DFT results

Crystal & Space group & System & measured & Method & Remark & Result \\
\hline
BiCrO6Te & P-31c & - & - & r²SCAN & - & theoretical density 6.96 g cm⁻³; energy above the convex hull of competing phases -17 meV per atom; E_coh 4.38 eV atom⁻¹ \\
Cu3Ge & P6_3/mmc & - & - & r²SCAN & - & theoretical density 8.83 g cm⁻³; energy above the convex hull of competing phases 19 meV per atom; E_coh 3.87 eV atom⁻¹; DOS at E_F 0.25 per eV per atom \\
YInSe2 & R-3m & - & - & r²SCAN+rVV10 & - & theoretical density 5.36 g cm⁻³; energy above the convex hull of competing phases 33 meV per atom; E_coh 4.60 eV atom⁻¹ \\
P4Te3 & R-3m & - & - & r²SCAN & - & theoretical density 5.130 g cm⁻³; mean NN distance 2.645 Å; unit-cell parameter a 3.800 Å; lattice parameter c 39.35 Å; mean radius of the first coordination shell around the phosphorus site 2.661 Å \\
CsKLi2ZrSe4 & P2 & - & - & r²SCAN & - & theoretical density 3.527 g cm⁻³; mean NN distance 2.793 Å; unit-cell parameter a 6.338 Å; b-axis lattice constant 6.305 Å; lattice parameter c 7.520 Å; conventional unit-cell parameter β 111.7 deg \\
beta-O7V2Zn2 & C2/m & - & - & r²SCAN & elastically unstable & theoretical density 4.30 g cm⁻³ \\
FeGe & I-4m2 & - & - & r²SCAN & - & theoretical density 7.01 g cm⁻³; energy above the convex hull of competing phases 390 meV per atom; E_coh 3.93 eV atom⁻¹; DOS at E_F 0.47 per eV per atom \\
NiO2 & R-3m & - & - & r²SCAN+U+rVV10 & elastically unstable & theoretical density 4.73 g cm⁻³ \\
O7Sb2Sn & P2_1/c & - & - & r²SCAN+rVV10 & - & theoretical density 6.80 g cm⁻³; energy above the convex hull of competing phases 2 meV per atom; E_coh 4.53 eV atom⁻¹ \\
Sc2SnO & Pnma & - & - & r²SCAN & - & theoretical density 4.79 g cm⁻³; energy above the convex hull of competing phases 94 meV per atom; E_coh 5.48 eV atom⁻¹; DOS at E_F 0.30 per eV per atom \\
amorphous GeSeS (atomic ratio Ge:Se:S = 49:14:37) & - & - & - & r²SCAN+rVV10 & a learned potential made the glass & mass per unit volume 3.96 g cm⁻³ \\
P3Ti5 & Pnma & - & P3Ti5 (P63/mcm): density = 4.82 g/cm³ (X-ray) & r²SCAN & - & theoretical density 4.70 g cm⁻³ \\
TiF4 & Fdd2 & - & TiF4 (Pnma): density = 2.798 g/cm³ (293.7 K), cohesive energy = 5.06 eV per atom (heats of formation) & r²SCAN+rVV10 & - & theoretical density 3.39 g cm⁻³; E_coh 5.33 eV atom⁻¹ \\
Se4SnZr & P2/m & - & - & r²SCAN+D3(BJ) & - & theoretical density 5.582 g cm⁻³; mean NN distance 2.688 Å; unit-cell parameter a 6.161 Å; b-axis lattice constant 3.796 Å; lattice parameter c 6.692 Å; conventional unit-cell parameter β 91.85 deg \\
InNaP2S6 & R3 & - & - & r²SCAN+rVV10 & - & theoretical density 2.94 g cm⁻³; energy above the convex hull of competing phases -11 meV per atom; E_coh 3.59 eV atom⁻¹ \\
InV3 & Pm-3n & - & - & r²SCAN & - & theoretical density 7.367 g cm⁻³; mean NN distance 2.544 Å; unit-cell parameter a 4.941 Å; average distance from the In site to its 12 nearest neighbors 2.762 Å \\
amorphous InGeTe3 & - & - & - & r²SCAN+rVV10 & a learned potential made the glass & mass per unit volume 5.65 g cm⁻³ \\
AsGaO5Si & R3 & - & - & r²SCAN+rVV10 & - & theoretical density 3.86 g cm⁻³; energy above the convex hull of competing phases 57 meV per atom; E_coh 5.31 eV atom⁻¹ \\
MnO4V & Cmcm & - & - & r²SCAN+U & - & theoretical density 3.99 g cm⁻³; energy above the convex hull of competing phases 29 meV per atom \\
LaYO3 & P-3m1 & 2 + 2 superlattice & - & r²SCAN & - & theoretical density 6.107 g cm⁻³; mean NN distance 2.349 Å; unit-cell parameter a 3.800 Å; lattice parameter c 11.99 Å; mean bond length at the La site for 7-fold coordination 2.502 Å; mean bond length at the Y site for 7-fold coordination 2.412 Å \\
Ag3As5Ru2 & I4/mmm & - & - & r²SCAN+rVV10 & - & theoretical density 8.58 g cm⁻³; energy above the convex hull of competing phases 319 meV per atom; E_coh 3.78 eV atom⁻¹; DOS at E_F 0.33 per eV per atom \\
Cr7N16Rh & P-6m2 & - & - & r²SCAN & - & theoretical density 5.74 g cm⁻³; E_coh 4.60 eV atom⁻¹; DOS at E_F 0.327 per eV per atom \\
B7Fe8GaLi16O32 & C2 & - & - & HSE & - & theoretical density 3.28 g cm⁻³; energy above the convex hull of competing phases 45 meV per atom \\
amorphous GeTeSe (atomic ratio Ge:Te:Se = 11:71:18) & - & - & - & r²SCAN+rVV10 & a learned potential made the glass & density (d) 5.352 g cm⁻³; modulus of elasticity 19.200 GPa; mean coordination number ⟨r⟩ 2.340; bond length (mean) 2.681 Å; ΔE_f 0.045 eV atom⁻¹ \\
Au3Ca2Sn4Zn & P-4m2 & - & - & r²SCAN & - & theoretical density 8.50 g cm⁻³ \\
spinel ZnCr2S4 & Fd-3m & - & density = 4.045 g/cm³ (kalininite, spinel, natural mineral with minor Cu, V and Sb, calculated from X-ray cell) & r²SCAN & - & theoretical density 3.95 g cm⁻³; energy above the convex hull of competing phases -46 meV per atom; E_coh 3.97 eV atom⁻¹ \\
Cr3Sn5Y2 & Ibam & - & - & r²SCAN & - & theoretical density 6.72 g cm⁻³; energy above the convex hull of competing phases 172 meV per atom; E_coh 3.71 eV atom⁻¹; DOS at E_F 0.48 per eV per atom \\
CuLi2Se4Ta & P-42m & - & - & r²SCAN & - & theoretical density 4.30 g cm⁻³; energy above the convex hull of competing phases 1 meV per atom; E_coh 4.13 eV atom⁻¹ \\
Bi2PtSr4 & I-42d & - & - & r²SCAN+rVV10 & - & theoretical density 6.73 g cm⁻³; energy above the convex hull of competing phases 77 meV per atom; E_coh 3.69 eV atom⁻¹ \\
FeNi2 & P4/mmm & - & FeNi2 (awaruite, Pm-3m): density = 8.1 g/cm³ (natural mineral, specific gravity, minor Co, S and SiO2) & r²SCAN & - & theoretical density 8.78 g cm⁻³; energy above the convex hull of competing phases 0 meV per atom; E_coh 4.76 eV atom⁻¹; DOS at E_F 0.51 per eV per atom \\
B4TaZr & P6/mmm & 1/1 superlattice & - & r²SCAN & - & theoretical density 9.047 g cm⁻³; mean NN distance 2.032 Å; unit-cell parameter a 3.125 Å; lattice parameter c 6.845 Å; mean bond length at the Zr site for 12-fold coordination 2.534 Å; mean bond length at the Ta site for 12-fold coordination 2.440 Å \\
As7BiGa8 & F-43m & - & - & r²SCAN+rVV10 & - & theoretical density 5.70 g cm⁻³; energy above the convex hull of competing phases 37 meV per atom; E_coh 3.36 eV atom⁻¹ \\